GdLuCu₂O₂S₂ (P4mm); r2SCAN; electrons per atom (filled shells, Gd 5d) 1.3; band centre from the valence band top (filled shells, Gd 5d) -4.30 eV; electrons per atom (filled shells, Gd 4f) 7.1; band centre from the valence band top (filled shells, Gd 4f) -4.32 eV; electrons per atom (filled shells, Lu 5d) 1.3; band centre from the valence band top (filled shells, Lu 5d) -4.34 eV
LaZnSbO (R3̄m); r2SCAN; electrons per atom (filled shells, La 5d) 1.4; band centre from the valence band top (filled shells, La 5d) -4.44 eV; electrons per atom (filled shells, La 4f) 0.2; band centre from the valence band top (filled shells, La 4f) -3.44 eV; electrons per atom (filled shells, Zn 3d) 10; band centre from the valence band top (filled shells, Zn 3d) -7.81 eV
Hf2NbCo (P4/mmm); r2SCAN; electrons per atom (filled shells, Hf 5d) 3.1; band centre from the Fermi level (filled shells, Hf 5d) -2.21 eV; electrons per atom (filled shells, Nb 4d) 4.3; band centre from the Fermi level (filled shells, Nb 4d) -1.76 eV; electrons per atom (filled shells, Co 3d) 7.8; band centre from the Fermi level (filled shells, Co 3d) -2.47 eV
C₈H₇CoN₃OS₂ (P1̄); r2SCAN+rVV10; electrons per atom (filled shells, Co 3d) 7.3; band centre from the valence band top (filled shells, Co 3d) -2.12 eV; electrons per atom (filled shells, C 2p) 2.6; band centre from the valence band top (filled shells, C 2p) -5.49 eV; electrons per atom (filled shells, O 2p) 4.6; band centre from the valence band top (filled shells, O 2p) -4.57 eV
W2Ir5Pd (Amm2); r2SCAN; electrons per atom (filled shells, W 5d) 4.8; band centre from the Fermi level (filled shells, W 5d) -3.96 eV; electrons per atom (filled shells, Ir 5d) 7.9; band centre from the Fermi level (filled shells, Ir 5d) -4.04 eV; electrons per atom (filled shells, Pd 4d) 9.1; band centre from the Fermi level (filled shells, Pd 4d) -4.40 eV
K₃HoSi₂O₇ (P6₃/mcm); r2SCAN; electrons per atom (filled shells, O 2p) 5.2; band centre from the valence band top (filled shells, O 2p) -2.13 eV
NaPbVF₆ (P3̄1c); r2SCAN+U; electrons per atom (filled shells, F 2p) 5.6; band centre from the valence band top (filled shells, F 2p) -4.72 eV
Y₃Au₄Al₂ (C2/m); r2SCAN; electrons per atom (filled shells, Y 4d) 2.1; band centre from the Fermi level (filled shells, Y 4d) -2.62 eV; electrons per atom (filled shells, Au 5d) 9.6; band centre from the Fermi level (filled shells, Au 5d) -5.21 eV; electrons per atom (filled shells, Al 3p) 2.6; band centre from the Fermi level (filled shells, Al 3p) -2.84 eV
LiCe₃Pa₃S₈ (R3̄m); r2SCAN; electrons per atom (filled shells, S 3p) 4.4; band centre from the Fermi level (filled shells, S 3p) -4.41 eV
SrOs2F11 (I4/mcm); r2SCAN; electrons per atom (filled shells, Os 5d) 5.2; band centre from the valence band top (filled shells, Os 5d) -5.04 eV; electrons per atom (filled shells, F 2p) 5.5; band centre from the valence band top (filled shells, F 2p) -5.74 eV
BaPtAsO₆ (P312); r2SCAN; electrons per atom (filled shells, As 4p) 1.1; band centre from the Fermi level (filled shells, As 4p) -5.84 eV; electrons per atom (filled shells, O 2p) 4.9; band centre from the Fermi level (filled shells, O 2p) -3.32 eV
Zr6NiAs2 (P-62m); r2SCAN; electrons per atom (filled shells, As 4p) 3.8; band centre from the Fermi level (filled shells, As 4p) -3.80 eV